{"formula": "Li2BeSbH", "sg": "R3m", "xc": "a calculation of effective masses (r²SCAN on HSE06's structure, without spin-orbit coupling)", "smallest principal effective mass of holes [m0]": 0.31, "hole effective mass in the heaviest direction [m0]": 1.95, "vertical energy spacing from the valence band edge to the next band below [eV]": 0.06, "minimum energy separation to the next conduction band for states near the CBM [eV]": 0.85, "minimum splitting between the top two valence bands near the VBM [eV]": 0.00}
{"formula": "antifluorite Na2Se", "xc": "PBEsol+SOC", "directionally averaged hole effective mass (harmonic mean) [m0]": 0.694}
{"formula": "LaLu(BO3)2", "sg": "R-3", "xc": "DFT (r2SCAN)", "net spin moment [μ_B/atom]": 0.00}
{"formula": "K2Sn(OH)6", "sg": "R-3", "xc": "a symmetry test for polarity (on r²SCAN+rVV10's structure)", "intrinsic coercive field [MV/cm]": 0.0}
{"formula": "YLuN2(110) slab", "sg": "P4/mmm", "case": "film 9.5 angstroms in thickness", "xc": "hybrid DFT (HSE06)", "calculated lowest direct bandgap [eV]": 1.137}
{"formula": "ZnPtUO6", "sg": "P312", "xc": "hybrid DFT (HSE06)", "mean atomic volume [Å³ per atom]": 11.6}
{"formula": "CrAlP2", "sg": "I-42d", "xc": "DFT (PBE)", "ρ [g/cm³]": 2.88, "energy relative to competing phases [meV per atom]": 400, "cohesive energy Ec [eV atom⁻¹]": 3.82, "DOS at EF [per eV per atom]": 0.36}
{"formula": "CdHgSTe", "sg": "P3m1", "xc": "DFT (LDA)", "mean atomic volume [Å³ per atom]": 28.5}